At the PBE level, CrSbO4 (space group I41md) shows a total spin moment per formula unit of 0.00 μB. According to r2SCAN, Mg8Mn3Hf (space group P3m1) (remark: another spin order may be lower) has a total spin moment of 10.67 μB/formula unit. According to r2SCAN, MoVC (space group P21212) has a total spin moment of 0.00 μB/formula unit. According to r2SCAN, Co4Si (space group I4/m) has a total magnetic moment of 6.38 μB per formula unit. According to r²SCAN+rVV10, CdTa2O6 (space group Pbcn) has a magnetic moment per formula unit of 0.00 μB. At the HSE06 level, Pt3Mo (space group Pm-3m) shows a net moment per formula unit of 2.23 μB. At the r²SCAN+rVV10 level, In3AsSe6 (space group P-1) shows a magnetic moment per formula unit of 0.00 μB. At the r2SCAN level, Co4Mg4Ge4H (space group P-42m) shows a magnetic moment of 0.00 μB/formula unit.